When rhombohedral BaTiO3 (R3m) is calculated with DFT-LDA, the unit cell volume (hexagonal axes, 15 atoms) is 185.8 Å³ and the volume per atom is 12.39 Å³.

We ran r2SCAN+U on FeF2 (Pbcn) and found that its conventional cell volume (12 atoms) is 146.5 Å³ and its volume per atom is 12.21 Å³.

We ran DFT (r2SCAN) on Zr8O2N3 (C2/m) and found that its volume of the unit cell (Z = 2) is 385.6 Å³ and its volume per atom is 14.83 Å³.

When Ag2Al (P21/m) is calculated with DFT (r2SCAN), the unit cell volume is 99.36 Å³ and the number of formula units Z is 2.

We ran DFT (PBEsol) on SrSn2Te3 (Immm) and found that its unit cell volume (12 atoms) is 397.2 Å³.

We ran DFT (PBE) on HgRuP2 (R3m) and found that its volume of the unit cell (hexagonal axes) is 254.0 Å³ and its number of formula units Z is 3.

When MgZnIn2As2Se2 (Pm) is calculated with hybrid DFT (HSE06), the unit-cell volume is 214.4 Å³ and the number of atoms in the cell is 8.

We ran vdW-DF3-opt2 on MgZn4SeTe4 (Imm2) and found that its volume of the unit cell is 564.8 Å³ and its number of formula units Z is 2.